Simulation summary

Compound	Space group	System	Functional	Remark	Result
BaAg₂GeSe₃S	P1, #1	p-type carriers	HSE06+SOC	-	Seebeck coefficient (1e+18 cm⁻³ doping, 600 K) 465 μV/K; Seebeck coefficient (1e+19 cm⁻³ doping, 600 K) 271 μV/K; Seebeck coefficient (1e+20 cm⁻³ doping, 600 K) 106 μV/K
Ba2CuScO4	P4/mmm	holes	HSE06+SOC	-	Seebeck coefficient (1e+18 cm⁻³ doping, 600 K) 808 μV/K; Seebeck coefficient (1e+19 cm⁻³ doping, 600 K) 610 μV/K; Seebeck coefficient (1e+20 cm⁻³ doping, 600 K) 415 μV/K; Seebeck coefficient (1e+21 cm⁻³ doping, 600 K) 234 μV/K
spinel Y₂MgS₄	-	p-type carriers	r2SCAN+SOC	-	Seebeck coefficient (1e+18 cm⁻³ doping, 600 K) 710 μV/K; Seebeck coefficient (1e+19 cm⁻³ doping, 600 K) 512 μV/K; Seebeck coefficient (1e+20 cm⁻³ doping, 600 K) 318 μV/K; Seebeck coefficient (1e+21 cm⁻³ doping, 600 K) 148 μV/K
Cu₂HfSe₃	C2/m, #12	p-type carriers	r2SCAN+SOC	The undoped crystal's own electrons and holes change the coefficient by 10 μV/K or more up to 10¹⁸ per cm³ at 600 K and up to 10¹⁹ at 900 K, and the second set's often at heavier doping and lower temperature too. Those values, of which some even have their sign reversed, hang on the gap, and on giving electrons and holes the same relaxation time. r2SCAN usually makes a gap too narrow	Seebeck coefficient (1e+18 cm⁻³ doping, 600 K) 624 μV/K; Seebeck coefficient (1e+19 cm⁻³ doping, 600 K) 469 μV/K; Seebeck coefficient (1e+20 cm⁻³ doping, 600 K) 280 μV/K; Seebeck coefficient (1e+21 cm⁻³ doping, 600 K) 123 μV/K
NaNbSe2	P63/mmc	electrons	r2SCAN+SOC	The undoped crystal's own electrons and holes change the coefficient by 10 μV/K or more up to 10¹⁸ per cm³ at 600 K and up to 10¹⁹ at 900 K, and the second set's often at heavier doping and lower temperature too. Those values hang on the gap, and on giving electrons and holes the same relaxation time. r2SCAN usually makes a gap too narrow. HSE06 gives these bands a gap of 0.97 eV	Seebeck coefficient (1e+18 cm⁻³ doping, 600 K) -664 μV/K; Seebeck coefficient (1e+19 cm⁻³ doping, 600 K) -491 μV/K; Seebeck coefficient (1e+20 cm⁻³ doping, 600 K) -296 μV/K; Seebeck coefficient (1e+21 cm⁻³ doping, 600 K) -120 μV/K
Cu₂InAlTe₄	I4̄, #82	CB electrons	r2SCAN+SOC	The undoped crystal's own electrons and holes change the coefficient by 10 μV/K or more up to 10¹⁸ per cm³ at 900 K, and the second set's often at heavier doping and lower temperature too. Those values hang on the gap, and on giving electrons and holes the same relaxation time. r2SCAN usually makes a gap too narrow. HSE06 gives these bands a gap of 1.34 eV	Seebeck coefficient (1e+18 cm⁻³ doping, 600 K) -507 μV/K; Seebeck coefficient (1e+19 cm⁻³ doping, 600 K) -315 μV/K; Seebeck coefficient (1e+20 cm⁻³ doping, 600 K) -156 μV/K; Seebeck coefficient (1e+21 cm⁻³ doping, 600 K) -63 μV/K
HfGe2F8	C2/m	holes	r2SCAN+SOC	-	Seebeck coefficient (1e+18 cm⁻³ doping, 600 K) 788 μV/K; Seebeck coefficient (1e+19 cm⁻³ doping, 600 K) 590 μV/K; Seebeck coefficient (1e+20 cm⁻³ doping, 600 K) 392 μV/K; Seebeck coefficient (1e+21 cm⁻³ doping, 600 K) 194 μV/K
CaSnSiO5	C2/c	electrons	HSE06+SOC	-	Seebeck coefficient (1e+18 cm⁻³ doping, 600 K) -475 μV/K; Seebeck coefficient (1e+19 cm⁻³ doping, 600 K) -280 μV/K; Seebeck coefficient (1e+20 cm⁻³ doping, 600 K) -111 μV/K
silver dichromate	P1̄, #2	p-type carriers	HSE06+SOC	-	Seebeck coefficient (1e+18 cm⁻³ doping, 600 K) 767 μV/K; Seebeck coefficient (1e+19 cm⁻³ doping, 600 K) 569 μV/K; Seebeck coefficient (1e+20 cm⁻³ doping, 600 K) 370 μV/K; Seebeck coefficient (1e+21 cm⁻³ doping, 600 K) 173 μV/K
BaZnGe	P6₃/mmc, #194	CB electrons	HSE06+SOC	-	Seebeck coefficient (1e+18 cm⁻³ doping, 600 K) -2 μV/K; Seebeck coefficient (1e+20 cm⁻³ doping, 600 K) -6 μV/K; Seebeck coefficient (1e+21 cm⁻³ doping, 600 K) -22 μV/K
thallium tetrachloroaluminate	Pnma, #62	CB electrons	r2SCAN+SOC	-	Seebeck coefficient (1e+18 cm⁻³ doping, 600 K) -738 μV/K; Seebeck coefficient (1e+19 cm⁻³ doping, 600 K) -540 μV/K; Seebeck coefficient (1e+20 cm⁻³ doping, 600 K) -340 μV/K; Seebeck coefficient (1e+21 cm⁻³ doping, 600 K) -134 μV/K
rubidium disulfide	P6̄2m, #189	CB electrons	r2SCAN+SOC	-	Seebeck coefficient (1e+18 cm⁻³ doping, 600 K) -568 μV/K; Seebeck coefficient (1e+19 cm⁻³ doping, 600 K) -372 μV/K; Seebeck coefficient (1e+20 cm⁻³ doping, 600 K) -191 μV/K; Seebeck coefficient (1e+21 cm⁻³ doping, 600 K) -89 μV/K